DFT results

| Crystal | System | Theory | Remark | Result |
|---|---|---|---|---|
| a-Al$_{40}$O$_{60}$ | Ge incorporated on the Al site, site-averaged | HSE | this method missed its lab check; a learned potential made the glass | ε$_{vert}$(-1→0) − E$_{VBM}$ 0.90 eV; energy separation from the vertical -1 → 0 level up to the conduction band edge 4.56 eV |
| a-Si$_{40}$N$_{40}$O$_{20}$ | interstitial Ca, site-averaged | HSE | this method missed its lab check in oxides; a learned potential made the glass; only 1 of 6 sites gave a value | ε$_{vert}$(+1→0) − E$_{VBM}$ 4.37 eV; energy separation from the vertical +1 → 0 level up to the conduction band edge 0.77 eV |
| a-Hf$_{12.5}$Al$_{25}$O$_{62.5}$ | Ta incorporated on the Hf site, site-averaged | HSE | this method missed its lab check; a learned potential made the glass; only 2 of 6 sites gave a value | ε$_{vert}$(0→-1) − E$_{VBM}$ 6.33 eV; energy separation from the vertical 0 → -1 level up to the conduction band edge -0.40 eV |
| a-Hf$_{16.67}$Si$_{16.67}$O$_{66.67}$ | missing O atom, site-averaged | HSE | this method missed its lab check; a learned potential made the glass; only 6 of 12 sites gave a value | ε$_{vert}$(+2→+1) − E$_{VBM}$ 5.45 eV; energy separation from the vertical +2 → +1 level up to the conduction band edge 0.49 eV |
| a-Hf$_{18.18}$Si$_{18.18}$O$_{45.45}$N$_{18.18}$ | Mo incorporated on the Hf site, site-averaged | HSE | this method missed its lab check in oxides; a learned potential made the glass; often inside a band | ε$_{vert}$(+1→+2) − E$_{VBM}$ 0.02 eV; energy separation from the vertical +1 → +2 level up to the conduction band edge 4.41 eV |
| a-Zr$_{33.33}$O$_{66.67}$ | interstitial Zn, site-averaged | HSE | this method missed its lab check; a learned potential made the glass | ε$_{vert}$(+1→+2) − E$_{VBM}$ 2.19 eV; energy separation from the vertical +1 → +2 level up to the conduction band edge 2.99 eV; ε$_{vert}$(+1→0) − E$_{VBM}$ 4.56 eV; energy separation from the vertical +1 → 0 level up to the conduction band edge 0.62 eV; ε$_{vert}$(0→+1) − E$_{VBM}$ 2.26 eV; energy separation from the vertical 0 → +1 level up to the conduction band edge 2.95 eV |
| a-Ge$_{33.33}$O$_{66.67}$ | As incorporated on the Ge site, site-averaged | HSE | this method missed its lab check; a learned potential made the glass; often inside a band | ε$_{vert}$(0→-1) − E$_{VBM}$ 5.00 eV; energy separation from the vertical 0 → -1 level up to the conduction band edge 0.23 eV |
| a-Mg$_{14.29}$Al$_{28.57}$O$_{57.14}$ | interstitial C, site-averaged | HSE | this method missed its lab check; a learned potential made the glass | ε$_{vert}$(-3→-2) − E$_{VBM}$ 2.27 eV; energy separation from the vertical -3 → -2 level up to the conduction band edge 2.90 eV |
| a-Ta$_{28.57}$O$_{71.43}$ | Re incorporated on the Ta site, site-averaged | HSE | this method missed its lab check; a learned potential made the glass | ε$_{vert}$(-2→-1) − E$_{VBM}$ 2.94 eV; energy separation from the vertical -2 → -1 level up to the conduction band edge 1.94 eV |
| a-Sn$_{33.33}$O$_{66.67}$ | Mo incorporated on the Sn site, site-averaged | HSE | this method missed its lab check; a learned potential made the glass | ε$_{vert}$(+1→+2) − E$_{VBM}$ 1.02 eV; energy separation from the vertical +1 → +2 level up to the conduction band edge 1.29 eV; ε$_{vert}$(0→+1) − E$_{VBM}$ 1.71 eV; energy separation from the vertical 0 → +1 level up to the conduction band edge 0.58 eV |
| a-Zr$_{16.67}$Si$_{16.67}$O$_{66.67}$ | W incorporated on the Zr site, site-averaged | HSE | this method missed its lab check; a learned potential made the glass | ε$_{vert}$(+2→+1) − E$_{VBM}$ 3.99 eV; energy separation from the vertical +2 → +1 level up to the conduction band edge 1.57 eV; ε$_{vert}$(+1→+2) − E$_{VBM}$ 1.43 eV; energy separation from the vertical +1 → +2 level up to the conduction band edge 4.14 eV; ε$_{vert}$(+1→0) − E$_{VBM}$ 5.09 eV; energy separation from the vertical +1 → 0 level up to the conduction band edge 0.47 eV |
| a-Sr$_{20}$Ti$_{20}$O$_{60}$ | Ga incorporated on the Ti site, site-averaged | HSE | this method missed its lab check; a learned potential made the glass; only 3 of 6 sites gave a value | ε$_{vert}$(-3→-2) − E$_{VBM}$ 2.28 eV; energy separation from the vertical -3 → -2 level up to the conduction band edge 2.64 eV |
| a-Hf$_{33.33}$O$_{66.67}$ | S incorporated on the O site, site-averaged | HSE | this method missed its lab check; a learned potential made the glass | ε$_{vert}$(-1→0) − E$_{VBM}$ 3.75 eV; energy separation from the vertical -1 → 0 level up to the conduction band edge 1.91 eV |
| a-Al$_{50}$N$_{50}$ | interstitial K, site-averaged | HSE | this method missed its lab check in oxides; a learned potential made the glass; only 1 of 6 sites gave a value | ε$_{vert}$(0→+1) − E$_{VBM}$ 1.99 eV; energy separation from the vertical 0 → +1 level up to the conduction band edge 1.73 eV |
| a-Si$_{36.36}$O$_{45.45}$N$_{18.18}$ | Ta incorporated on the Si site, site-averaged | HSE | this method missed its lab check in oxides; a learned potential made the glass; HSE06 spreads holes too much in silica; often inside a band | ε$_{vert}$(0→-1) − E$_{VBM}$ 5.77 eV; energy separation from the vertical 0 → -1 level up to the conduction band edge -0.32 eV |